Calculations on a Ga-on-Si substitution in orthorhombic BaSi$_2$ (Pnma, no. 62) (site 4c at 0.41 0.25 0.59, in the growth that favours it most) with r2SCAN with HSE06 band edges yield a formation energy with Fermi level in mid gap of 0.76 eV.

With PBEsol, we obtain for scheelite-type CaZnF$_4$ a lowest optical phonon at the zone centre (negative if imaginary) of 77.65 cm⁻¹, a mean electronic relative permittivity of 2.420, a long-wavelength refractive index (mean over directions) of 1.556 and a birefringence (extraordinary less ordinary index) of -0.010. Experiment gives it a refractive index of 1.465 (at 589 nm, in the basal plane).

Calculations on hexagonal YZrNi$_4$Ga$_2$ (P$\bar{6}$m2, no. 187) with r²SCAN yield an absorption of a small sphere in water (400 to 700 nm) of 18 μm²/μm³ and an absorption of a small sphere in water (700 to 1350 nm) of 6.0 μm²/μm³.

Calculations on triclinic C$_{14}$H$_{11}$F$_2$N$_3$S (P$\bar{1}$, no. 2) with r2SCAN+rVV10 yield a distance to the next valence band of 0.03 eV.

With r²SCAN, we obtain for orthorhombic Ca$_3$MgAu$_2$ (Immm, no. 71) a resistivity times mean free path along worst axis of 39.6 ×10⁻¹⁶ Ω m².

With PBEsol, we obtain for rock-salt ScS (Fm-3m) (+3.6% uniaxial strain along [110], other dimensions held) a density of states within about 0.2 eV of the Fermi level of 0.530 states/eV per atom, a mean Fermi velocity of 7.102 10⁵ m/s, an energy relative to the unstrained cell of 11.97 meV/atom and a uniaxial stress, positive in tension of 6.092 GPa.

Calculations on orthorhombic CaMgAgZn$_2$ (Imm2, no. 44) with r²SCAN yield a formation energy of -0.20 eV per atom.

Calculations on Ge on Si's site next to S on O's site in alpha-quartz SiO2 (P3221) with HSE06 (remark: Ge_Si–S_O(+3) may not be converged; the host may rearrange around Ge_Si–S_O(+3); S_O(+2) may not be converged; the host may rearrange around S_O(+2)) yield a binding energy (positive if they attract) (Fermi level at the valence band's top) of 1.34 eV.

With HSE06, we obtain for trigonal ordered Mg$_{0.75}$Cd$_{0.25}$Po (P$\bar{3}$m1, no. 164) a calculated least direct gap of 0.57 eV.

With r2SCAN+rVV10, we obtain for P4$_1$2$_1$2 SiO$_2$(100) grown on Fm$\bar{3}$m SnF$_3$(110) a shortest distance across of 1.58 Å.

Calculations on P41212 SiO2(101) on R-3m CdCl2(0001) with r2SCAN+rVV10 with HSE06 band edges yield a valence offset (film less substrate) of 0.354 eV and a conduction offset (film less substrate) of 3.05 eV.

Calculations on Sc4RhCu3 (Pmmm) with r²SCAN yield a wavelength (dip in reflectance) of 450 nm and a reflectance (dip in reflectance) of 31 %.

With PBEsol, we obtain for orthorhombic Sr$_2$AuCu (Amm2, no. 38) a volume of 27.7 Å³ per atom.

Calculations on neutral Au on the Al site in cubic HfAuAl (F$\bar{4}$3m, no. 216) (48-atom cell, from the pure elements) with r2SCAN+D3(BJ)-ATM (remark: doubtful) yield a formation energy of 1.43 eV.

Calculations on the Y$_3$Si$_5$/InGaP$_2$(001) contact with r2SCAN with HSE06 band edges (remark: this method failed a lab check: a barrier's change between two contacts on one III–V crystal; this method failed a lab check: a barrier's change between two nitrides or other such compounds on Si or Ge) yield an electron barrier of 0.17 eV and a hole barrier of 1.56 eV.

Calculations on a W-on-Si substitution in a-N$_{57.14}$Si$_{42.86}$ (mean over sites, Fermi level at the valence band's top, against bcc W and Si) with r²SCAN (remark: the same calculation in HSE06 failed its lab check in oxides; a learned potential made the glass) yield a formation energy (charge +2) of 2.43 eV, a formation energy (charge +1) of 2.82 eV, a formation energy (charge 0) of 4.20 eV and a formation energy (charge -1) of 6.19 eV.

Calculations on amorphous Co$_{56}$Al$_{19}$W$_{14}$Zr$_{11}$ alloy (at.%) with r²SCAN (remark: a learned potential made the glass) yield a density of 9.23 g/cm³.

Calculations on (NH4)2PuCl6 (Fm-3m) with r2SCAN+rVV10 shifted to the HSE06 gap yield an onset of direct absorption at 10 per μm of 4.90 eV, a direct absorption at 589 nm of 0.00 per μm and an efficiency of an ideal solar cell 0.5 μm thick by direct absorption of 1.2 %.

Calculations on orthorhombic Sc$_2$MgZr$_5$ (Amm2, no. 38) with r²SCAN yield an elastic constant (C44) of 35.5 GPa, an elastic constant (C55) of 31.5 GPa and an elastic constant (C66) of 32.3 GPa.

Calculations on La2RuIr3Ga4 (P-4m2) with r²SCAN yield a nearest neighbours (Ir–Ga) of 2.49 Å, a nearest neighbours (Ru–Ga) of 2.49 Å and a nearest neighbours (La–Ru) of 3.18 Å.

Calculations on triclinic Li$_2$Fe(CO$_3$)(PO$_4$) (P$\bar{1}$, no. 2) with HSE06 yield a calculated least direct gap of 3.67 eV.

Calculations on tetragonal Hf$_2$ZrPt$_4$Sb$_4$ (I$\bar{4}$2m, no. 121) with HSE06 + spin-orbit coupling yield a undoped Seebeck coefficient (a, 900 K) of 50 μV/K and a undoped Seebeck coefficient (c, 900 K) of -101 μV/K.

Calculations on tetragonal KBa$_2$PO (P4/mmm, no. 123) with BLYP+D3 yield a formation energy of -1.72 eV per atom.

Calculations on monoclinic NaAg$_2$OsCl$_8$ (P2/m, no. 10) with r2SCAN+rVV10 yield a states at the Fermi level of 0.20 per eV per atom.